DFT results

| Compound | Space group | Theory | Volume [Å³ per atom] |
|---|---|---|---|
| CaAuO₂ | C2/m, No. 12 | DFT-r2SCAN | 14.1 |
| KAgZnSeS | P1̄, No. 2 | optB88-vdW | 25.8 |